DFT results

Sc4AsTe4 (I4/m) / BEEF-vdW / cell volume per atom 27.4 Å3/atom